DFT results

Q: What does LAK give for InLaCuGa$_{2}$ (space group I$\bar{4}$m2, tetragonal)?
A: The density of states within about 0.2 eV of the Fermi energy is 0.245 states/eV per atom.

Task: estimate the r2SCAN+U result for monoclinic La$_{2}$ZnMnO$_{6}$.
Answer: magnetic moment 0.00 μB per atom

Q: What does r2SCAN+rVV10 give for Fdd2 PdF4(100) on Fd-3m MgAl2O4(111)?
A: The ideal work of separation is 2.99 J m-2, the shortest film–substrate distance is 1.81 angstrom and the interface dipole barrier is 5.99 eV.

Task: estimate the r²SCAN result for PdCuSn (space group I4mm).
Answer: V$_{zz}$ at the Pd nucleus -4.13 ×10²¹ V/m², quadrupole asymmetry parameter for palladium 0.00, magnitude of e²qQ/h at the Pd site 65.9 MHz, highest Pd NQR frequency 19.8 MHz, V$_{zz}$ at the Cu nucleus -0.88 ×10²¹ V/m² and quadrupole asymmetry parameter for copper 0.00

Task: estimate the r²SCAN result for the (11-20) surface of 6H-ZnSe (space group P63mc) (ending in ZnSe over ZnSe).
Answer: mean of the two principal surface stresses (tension positive) 0.2 N/m

Q: What does r²SCAN give for CuSn$_{4}$ (space group Ccce, orthorhombic) (-1% uniaxial strain along [010])?
A: The softest optical mode frequency at q = 0 (negative if unstable) is 35.53 cm⁻¹.

Task: estimate the r2SCAN with HSE06 band edges result for P vacancy in Cd2SnGeP4 (space group I-4).
Answer: unpaired-electron count n$_{unp}$ at a net charge of +1 0.00, unpaired-electron count n$_{unp}$ at a net charge of 0 1 and unpaired-electron count n$_{unp}$ at a net charge of -1 0.00

Task: estimate the r²SCAN result for HoMoO4Cl (space group C2/m).
Answer: average Bader charge of Ho 2.27 e, average Bader charge of Mo 2.77 e, average Bader charge of O -1.08 e and average Bader charge of Cl -0.74 e

Task: estimate the r²SCAN result for Sc3FeGa3Ge2 (space group P-62m).
Answer: V$_{zz}$ at the Ga nucleus -9.34 ×10²¹ V/m², quadrupole asymmetry parameter for gallium 0.17, magnitude of e²qQ/h at the Ga site 38.6 MHz, highest Ga NQR frequency 19.4 MHz, V$_{zz}$ at the Ge nucleus -7.49 ×10²¹ V/m² and quadrupole asymmetry parameter for germanium 0.00

Task: estimate the r²SCAN result for TiNbMo$_{6}$ (space group Amm2, orthorhombic).
Answer: imaginary part of the dielectric constant due to interband transitions at 3 eV 20 and imaginary part of the dielectric constant due to interband transitions at 5 eV 19

Task: estimate the r2SCAN+U+rVV10 result for KTl$_{2}$VCl$_{6}$ (space group R$\bar{3}$, rhombohedral).
Answer: m*$_{DOS}$ (electrons) 3.4 m₀, effective DOS N$_{c}$ (T = 300 K) 1.6e+20 per cm³, gap to the next-higher conduction band in the same spin channel 1.59 eV, separation between E$_{c}$↑ and E$_{c}$↓ 1.22 eV, hole effective mass m$_{p}$* 4.6 m₀ and effective hole mass for density of states calculations 7.9 m₀

Task: estimate the r²SCAN result for Sr$_{8}$InSn$_{2}$ (space group C2/m, monoclinic).
Answer: volume per atom 41.4 A^3/atom